DFT results

With TPSS, we obtain for zinc-blende vanadium nitride a unit cell volume of 88.22 Å³, a number of formula units Z of 4 and a volume per atom of 11.03 Å³.
Calculations on SnGe8Pb3 (Pmm2) with SevenNet-0 (machine-learned potential) (remark: doubtful: it relaxed to a cell whose proportions differ from the given one's by over 8%) yield a unit cell volume of 353.4 Å³ and a number of atoms in the cell of 12.
Calculations on SnBeAs2 (No. 160) with PET-OMat-S (machine-learned potential) yield a unit cell volume (hexagonal axes, 12 atoms) of 275.9 Å³ and a volume per atom of 22.99 Å³.
With r2SCAN, we obtain for NiRu (No. 166) a unit cell volume (hexagonal axes, 6 atoms) of 72.98 Å³.
Calculations on Co4ZrSi2 (No. 136) with r2SCAN yield a unit cell volume (14 atoms) of 176.8 Å³ and a volume per atom of 12.63 Å³.
Calculations on Ru4Fe2AlB2 (P4/mmm) with PBE yield a unit cell volume of 209.5 Å³, a number of formula units Z of 2 and a volume per atom of 11.64 Å³.
With PET-OMat-S (machine-learned potential), we obtain for AlPt2 (No. 62) a unit cell volume of 179.1 Å³ and a number of formula units Z of 4.
Calculations on ReHfSi (No. 189) with PET-OMAD-S (machine-learned potential) yield a unit cell volume of 139.3 Å³ and a number of atoms in the cell of 9.
With r²SCAN+D3(BJ), we obtain for NpO2F2 (neptunyl fluoride) (No. 166) a unit cell volume (hexagonal axes) of 231.9 Å³ and a number of atoms in the cell of 15.
With PBE, we obtain for In3BN4 (Cmc21) a unit cell volume (Z = 4) of 406.7 Å³ and a volume per atom of 12.71 Å³.
Calculations on AuKH2 (No. 166) with PBEsol+D3 yield a unit cell volume (hexagonal axes) of 235.0 Å³ and a number of atoms in the cell of 12.
Calculations on VO3 (No. 182) with HSE06 yield a unit cell volume of 90.37 Å³ and a number of formula units Z of 2.
Calculations on Cd4HgS5 (No. 160) with r²SCAN+rVV10 yield a unit cell volume (hexagonal axes) of 754.2 Å³ and a number of atoms in the cell of 30.
Calculations on AlZnSc (No. 166) with PBE yield a unit cell volume (hexagonal axes) of 949.3 Å³ and a number of atoms in the cell of 54.
With r2SCAN, we obtain for Al4NP2As (No. 160) a unit cell volume (hexagonal axes) of 440.9 Å³ and a number of formula units Z of 3.
With r²SCAN+rVV10, we obtain for Mg7CuO8 (P4/mmm) a unit cell volume (Z = 1) of 147.6 Å³.